Computed values

| Crystal | Symmetry | Functional | Result |
|---|---|---|---|
| sodium vanadium oxide NaV2O4 | Pnma, #62 | r2SCAN+U | cell volume V 283.6 Å³; number of formula units Z 4 |
| Zr2Ge | I4/mcm | LDA | volume of the conventional unit cell (Z = 4) 226.7 Å³ |
| intermetallic Pd3CuSn2 | P4/mmm, #123 | HSE12s | cell volume 99.31 Å³; number of atoms in the cell 6 |
| intermetallic Ta3HfW2 | P4/mmm, #123 | r2SCAN-L | cell volume (Z = 1) 108.3 Å³ |
| CsCe(CO3)2 | C2/c, #15 | r2SCAN+U | volume of the conventional unit cell 622.4 Å³; number of atoms in the cell 40; volume per atom 15.56 Å³ |
| intermetallic Sr3Mg2Al9 | Immm, #71 | HSEsol | unit cell volume (28 atoms) 625.8 Å³ |
| rutile SnO2 | - | PBE+D3(BJ) | volume of the conventional unit cell 74.28 Å³; number of formula units Z 2 |
| lead silicide Pb5Si3 | Cm, #8 | PET-OMAD-S (machine-learned potential) | unit cell volume (Z = 2) 516.5 Å³; volume per atom 32.28 Å³ |
| CuSe2O5 | Pbcn | r2SCAN | unit cell volume 421.1 Å³; number of formula units Z 4 |
| monoclinic SrC2 | - | PET-MAD-S 1.6 (machine-learned potential) | volume of the conventional unit cell 231.8 Å³; number of formula units Z 4 |
| TaSiC2 | R3m | PBEsol | unit cell volume (hexagonal axes) 146.0 Å³; number of atoms in the cell 12 |
| erbium tungsten nitride ErWN2 | Pnma, #62 | r2SCAN | volume of the conventional unit cell 186.9 Å³; number of formula units Z 4; volume per atom 11.68 Å³ |
| beta-MgMoO4 | C2/m | SevenNet-l3i5 (machine-learned potential) | cell volume (Z = 8) 671.9 Å³ |
| intermetallic Li2AuGa | F-43m, #216 | PBEsol | unit-cell volume 235.1 Å³; number of formula units Z 4; volume per atom 14.69 Å³ |
| HfSnSiGeO8 | Imm2 | PBEsol | unit cell volume 250.6 Å³; number of formula units Z 2 |
| intermetallic Pt7Ag2 | P-31m, #162 | EAM (force field) | volume of the unit cell (9 atoms) 135.8 Å³ |
| willemite-II Si3N4 | I-43d, #220 | PBEsol | unit cell volume 268.9 Å³; number of formula units Z 4 |
| intermetallic TaNbWRu | F-43m, #216 | r2SCAN | unit cell volume 260.1 Å³; number of atoms in the cell 16 |
| PdSnTe2 | R-3m | r2SCAN | unit-cell volume (hexagonal axes) 306.5 Å³; number of formula units Z 3; volume per atom 25.54 Å³ |
| strontium sulfide SrS2 | I4/mcm, #140 | r2SCAN+rVV10 | volume of the conventional unit cell (12 atoms) 283.8 Å³ |
| Zn2Hg4TeSe5 | Cm, #8 | r2SCAN | cell volume V (Z = 2) 672.1 Å³ |
| titanium rhodium nickel boride Ti2Rh4Ni2B | I4/mmm, #139 | PBEsol | cell volume V 223.9 Å³; number of atoms in the cell 18 |
| scandium nitride ScN | P-6m2, #187 | PET-OMAD-S (machine-learned potential) | volume of the conventional unit cell 22.87 Å³; number of atoms in the cell 2 |
| beryllium manganese sulfide BeMnS2 | I-42d, #122 | r2SCAN | unit cell volume 281.0 Å³; number of formula units Z 4 |
| Heusler Co2TiSn | Fm-3m | r2SCAN | unit cell volume (16 atoms) 222.2 Å³ |
| intermetallic Ta2Mo3 | I4/mmm, #139 | r2SCAN | unit cell volume 164.4 Å³; number of atoms in the cell 10; volume per atom 16.44 Å³ |
| calcium gold antimonide Ca3Au2Sb | P-3m1, #164 | r2SCAN | unit-cell volume 307.4 Å³; number of formula units Z 2 |
| tin zinc oxide SnZnO2 | P4/nmm, #129 | rev-vdW-DF2 | volume of the unit cell 136.7 Å³; number of formula units Z 2 |
| intermetallic AgAl | P-6m2, #187 | r2SCAN+rVV10 | cell volume V (2 atoms) 32.46 Å³ |
| BaB2PbO6 | R-3 | N12 | unit cell volume (hexagonal axes, Z = 3) 406.6 Å³; volume per atom 13.55 Å³ |
| K2CuAgHf2Te6 | Amm2 | rev-vdW-DF2 | volume of the conventional unit cell (Z = 2) 699.4 Å³; volume per atom 29.14 Å³ |
| zinc selenide ZnSe | - | PBE+D3 | cell volume V 181.5 Å³; number of formula units Z 4 |